compound & space group & method & remark & result \\
\hline
CoBaO2 & No. 152 & r²SCAN & other calculations of this phase find no net moment & magnetic moment 3.0 μB per formula unit \\
Sr4As2O & No. 129 & r²SCAN & - & net moment 0.00 μB/formula unit \\
HfBaN2 & No. 129 & r2SCAN+rVV10 & - & net moment 0.00 μB/formula unit \\
ScLuSb2 & No. 141 & r2SCAN+rVV10 & - & net moment per formula unit 0.00 μB \\